Computed values

Formula & Symmetry & Theory & Result \\
\hline
triclinic LiAgHgSnS$_{3}$Te & P1 & DFT-LDA & cell volume V (8 atoms) 195.2 Å³ \\
Ba3WO6 & C2/m & r²SCAN & unit-cell volume 339.0 Å³; number of formula units Z 2 \\